Calculated properties

1. C3H20Cl2N2O5Pt in P-1, at 1.5 GPa: r2SCAN+D3(BJ) longest distance from Pt to its first shell of neighbours 2.583 Å